compound & space group & case & method & remark & result \\
\hline
bismuth tantalum oxide (BiTa7O19) & P-6c2, #188 & Ni on the Ta site, Wyckoff 2c, x = 1/3, y = 2/3, z = 0, under growth conditions that most favour this defect & r2SCAN with HSE06 band edges & further charges may be stable & formation energy with Fermi level in mid gap 1.26 eV \\
scandium molybdenum nitride (Sc2MoN) & P4mm, #99 & - & r2SCAN & - & magnetic moment 0.00 μB per atom \\
β′-NbRu(110) grown on tetragonal yttrium disilicide (103) & - & - & r2SCAN+rVV10 & - & work of separation 3.43 J/m²; shortest distance across 2.30 Å; contact potential 0.220 eV \\
intermetallic Ti5Ru3 & P4/mmm, #123 & - & PET-OMat-S (machine-learned potential) & - & elastic constant C44 73.29 GPa; Poisson's ratio (Hill average) 0.287; longitudinal speed of sound in a polycrystal 6.128 km/s; transverse speed of sound in a polycrystal 3.347 km/s; elastic Debye temperature 449.3 K \\
zirconium cobalt boride (Zr2Co6B) & Fm-3m, #225 & (111) face, terminated by ZrCo3 over B & r2SCAN & - & surface energy 2.44 J/m² \\
potassium thallium indium bromide (K2TlInBr4) & P2/m, #10 & - & r2SCAN+rVV10 & - & energy above hull 33 meV/atom; cohesive energy 2.98 eV/atom; density 4.20 g/cm³; formation energy with spin-orbit coupling -1.355 eV/atom \\
B2 PdAl & Pm-3m & +1% uniaxial strain along [111], other dimensions held & HISS & - & theoretical band gap 0.00 eV \\
Cu2ZnSiTe2S2 & C2 & Te vacancy & r2SCAN with HSE06 band edges & - & emission width at 300 K (electron capture at charge +2) 0.28 eV \\